At the r2SCAN+rVV10 level, amorphous Si$_{31.1}$Ba$_{2.2}$Al$_{1.9}$B$_{1.9}$O$_{49.1}$N$_{13.9}$ (remark: a learned potential made the glass) shows a vibrational entropy at 300 K of 1.66 k_B per atom and a ZPE of 104 meV/atom.